First-principles data

MnCoNi10 in No. 12 was studied in WC (remark: another spin order may be lower), where its total magnetic moment per formula unit equals 11.09 μB. Within HSE06 hybrid DFT, V2MoS4Se2 in No. 156 (remark: other calculations of this phase find no net moment) is found to have a total magnetic moment per formula unit of 2.03 μB. Within r²SCAN+rVV10, ZnSeO3·H2O in No. 9 is found to have a total magnetic moment per formula unit of 0.00 μB. RbCaNi4As4 in No. 123 was studied in DFT (PBE), where its total magnetic moment per formula unit equals 0.00 μB.